{"formula": "Au1 Mn1 N1 Ni2", "sg": "P4/mmm, No. 123", "xc": "GGA-PBEsol", "remark": "other calculations of this phase find no net moment", "net moment [μB/formula unit]": 3.72}
{"formula": "BaVNiAs2", "sg": "I-4m2", "xc": "SOGGA", "remark": "another spin order may be lower", "magnetic moment [μB/formula unit]": 1.03}
{"formula": "Fe1 Nb1 Ni1 Rh1", "sg": "Pmmm, No. 47", "xc": "r2SCAN meta-GGA", "total magnetic moment [μB per formula unit]": 1.85}
{"formula": "Ba1 Cs1 S6 Ta2", "sg": "P-3m1, No. 164", "xc": "r2SCAN meta-GGA", "net magnetic moment per formula unit [μB]": 0.00}
{"formula": "C20H26CuN4O8", "sg": "P-1, No. 2", "xc": "r2SCAN+rVV10", "total magnetic moment per formula unit [μB]": 0.00}
{"formula": "As2 Cd1 Sn1", "sg": "P-4m2, No. 115", "xc": "r2SCAN meta-GGA", "magnetic moment per formula unit [μB]": 0.00}
{"formula": "Fe2 Ni1", "sg": "P-3m1, No. 164", "xc": "WC", "magnetic moment per formula unit [μB]": 5.85}
{"formula": "Ca2 O4 Th1", "sg": "Pbam, No. 55", "xc": "r2SCAN+rVV10", "net magnetic moment [μB per formula unit]": 0.00}
{"formula": "Ba2CoO4", "sg": "P21/c", "xc": "r2SCAN+U", "total magnetic moment per formula unit [μB]": 0.00}
{"formula": "Cd1 Ge2 Mn3", "sg": "P6/mmm, No. 191", "xc": "r2SCAN meta-GGA", "remark": "another spin order may be lower", "net magnetic moment [μB per formula unit]": 9.12}
{"formula": "C3 Fe17 Gd2", "sg": "R-3m, No. 166", "xc": "r2SCAN meta-GGA", "magnetic moment per formula unit [μB]": 27.70}
{"formula": "Cs2 Mg3 P4 Sn1", "sg": "Cm, No. 8", "xc": "r2SCAN meta-GGA", "total magnetic moment [μB/formula unit]": 0.00}
{"formula": "Fe1 O6 Ta1 Ti1", "sg": "P42nm, No. 102", "xc": "r2SCAN meta-GGA", "net moment [μB per formula unit]": 0.00}
{"formula": "Fe2CoPd8", "sg": "C2/m", "xc": "GGA-PBEsol", "remark": "another spin order may be lower", "net magnetic moment [μB/formula unit]": 10.76}
{"formula": "Li2TiP2", "sg": "P-3m1", "xc": "GGA-PBEsol", "total magnetic moment [μB per formula unit]": 0.00}
{"formula": "Hf1 N2 Ti1", "sg": "P-6m2, No. 187", "xc": "r2SCAN+rVV10", "remark": "another spin order may be lower", "magnetic moment per formula unit [μB]": 0.69}